First-principles data

| formula | space group | functional | remark | result |
|---|---|---|---|---|
| trigonal PbSi₃C₂Ge₂ | P3m1 | DFT-LDA | - | volume of the conventional unit cell 253.7 Å³; number of atoms in the cell 16; volume per atom 15.86 Å³ |
| orthorhombic TiCo₂CuAl₂ | Amm2 | r2SCAN meta-GGA | - | cell volume 147.6 Å³; number of atoms in the cell 12 |
| tetragonal Li₄Rh | I4/m | DFT (PBEsol) | - | volume of the unit cell 149.8 Å³; number of atoms in the cell 10 |
| tetragonal CeCuOTe | P4/nmm | DFT (PBEsol) | - | cell volume (8 atoms) 149.7 Å³; volume per atom 18.72 Å³ |
| Ti2CuAl | Pmmm | EAM (force field) | doubtful: it relaxed to a cell whose proportions differ from the given one's by over 8% | volume of the unit cell (Z = 1) 64.23 Å³ |
| cubic SrSnO₃ | Pm3̄m | vdW-DF-C09 | - | cell volume V 68.70 Å³; number of formula units Z 1 |
| CuV5O12 | C2 | HSE06 hybrid DFT | - | unit cell volume (Z = 2) 485.3 Å³; volume per atom 13.48 Å³ |
| monoclinic BaMgAsO₄F | C2/c | r2SCAN meta-GGA | - | unit-cell volume 450.7 Å³; number of formula units Z 4 |